According to r2SCAN, Zr3ZnN (Cmcm) has a Drude plasma frequency of 3.25 eV, a Fermi-surface rms average of vF of 3.18 ×10⁵ m/s, a ρλ of 17.2 ×10⁻¹⁶ Ω m², a lowest free-carrier plasma energy of 1.84 eV, an ωp,max of 4.67 eV and a ρ0λ along the best axis of 9.47 ×10⁻¹⁶ Ω m².